First-principles data

* GePt2SiTa2 (#26): r2SCAN+rVV10 cell volume 184.6 Å³, number of formula units Z 2
* ordered Hg0.8Cd0.2S (#156): HSE06+D3 volume of the conventional unit cell (20 atoms) 497.2 Å³
* HfSnTe3 (#70): r2SCAN unit-cell volume 2724 Å³, number of formula units Z 16, volume per atom 34.05 Å³
* CdZn3TeSe3 (Pm): r2SCAN volume of the unit cell (8 atoms) 204.5 Å³
* L12 LuAl3 (Pm-3m): rSCAN cell volume V 72.27 Å³, number of atoms in the cell 4, volume per atom 18.07 Å³
* CdO2Sn (#99): LDA cell volume 64.42 Å³, number of formula units Z 1, volume per atom 16.10 Å³
* AgInSeSnTe3 (#1): WC unit-cell volume (7 atoms) 224.0 Å³
* Al3Cu2Ga3 (#115): PET-OMat-S (machine-learned potential) volume of the unit cell 124.0 Å³, number of formula units Z 1
* AsMgNa (#216): PET-OMAD-S+D3(BJ) (machine-learned potential) unit cell volume 260.9 Å³, number of formula units Z 4
* NbO4Sc (#15): optPBE-vdW conventional cell volume (Z = 4) 271.3 Å³, volume per atom 11.30 Å³
* HfS8TiZr2 (#164): r2SCAN+rVV10 unit cell volume (12 atoms) 261.7 Å³
* Se2TeY2 (#71): LDA cell volume 298.3 Å³, number of formula units Z 2
* K2PdSe2 (#71): r2SCAN cell volume V 270.7 Å³, number of formula units Z 2
* C8Cl2Rh4Y5 (#38): PBE unit cell volume 657.0 Å³, number of formula units Z 2, volume per atom 17.29 Å³
* As2Cd3HgP2Sb4 (#8): SOGGA volume of the conventional unit cell 552.1 Å³, number of formula units Z 2
* Cu2PdSn (#11): MACE-MPA-0 (machine-learned potential) cell volume (Z = 2) 121.2 Å³